{"compound": "Rb₂W₂O₃(O₂)₄·3H₂O", "space_group": "P1̄, no. 2", "method": "HSE06 hybrid DFT", "computed smallest direct band-gap energy Eg,dir [eV]": 4.85, "computed electronic band gap Eg with SOC included [eV]": 4.77, "computed Eg^dir (with SOC) [eV]": 4.79}
{"compound": "bixbyite-type thulium(III) sulfide", "system": "single point on the r2SCAN geometry", "method": "CAM-B3LYP", "remark": "4f levels left out", "computed smallest direct band-gap energy Eg,dir [eV]": 6.01}
{"compound": "Hg4TeS3", "space_group": "Pmn21", "method": "HSE06 hybrid DFT", "computed smallest direct band-gap energy Eg,dir [eV]": 0.28, "computed electronic band gap Eg with SOC included [eV]": 0.20}
{"compound": "TlUO₃Cl", "space_group": "P2₁/m, no. 11", "method": "HSE06 hybrid DFT", "computed smallest direct band-gap energy Eg,dir [eV]": 3.46, "computed electronic band gap Eg with SOC included [eV]": 3.04, "computed Eg^dir (with SOC) [eV]": 3.06}
{"compound": "MgTiNi2Bi2", "space_group": "I-42d", "method": "r2SCAN meta-GGA", "computed smallest direct band-gap energy Eg,dir [eV]": 0.40, "computed electronic band gap Eg with SOC included [eV]": 0.37}
{"compound": "ordered Sn₀.₅Ge₀.₅Te", "space_group": "P2₁/m, no. 11", "method": "HSE06 hybrid DFT", "computed smallest direct band-gap energy Eg,dir [eV]": 0.49}
{"compound": "KTl₂BSe₃", "space_group": "P2₁/m, no. 11", "method": "HSE06 hybrid DFT", "computed smallest direct band-gap energy Eg,dir [eV]": 1.53, "computed electronic band gap Eg with SOC included [eV]": 1.30, "computed Eg^dir (with SOC) [eV]": 1.30}
{"compound": "UO2Br2·3H2O", "space_group": "P21/c", "method": "r²SCAN+rVV10", "computed smallest direct band-gap energy Eg,dir [eV]": 2.03, "computed electronic band gap Eg with SOC included [eV]": 1.74}
{"compound": "SrSe₃", "space_group": "Aea2, no. 41", "method": "HSE06 hybrid DFT", "computed smallest direct band-gap energy Eg,dir [eV]": 1.08, "computed electronic band gap Eg with SOC included [eV]": 1.08}
{"compound": "Bi₂HgO₄", "space_group": "C2/m, no. 12", "method": "HSE06 hybrid DFT", "computed smallest direct band-gap energy Eg,dir [eV]": 3.54}
{"compound": "Tl₂NpO₄", "space_group": "I4/mmm, no. 139", "method": "r2SCAN meta-GGA", "computed smallest direct band-gap energy Eg,dir [eV]": 1.55, "computed electronic band gap Eg with SOC included [eV]": 1.06}
{"compound": "HgAlBr₄", "space_group": "P1̄, no. 2", "method": "HSE06 hybrid DFT", "computed smallest direct band-gap energy Eg,dir [eV]": 3.47, "computed electronic band gap Eg with SOC included [eV]": 3.30, "computed Eg^dir (with SOC) [eV]": 3.44}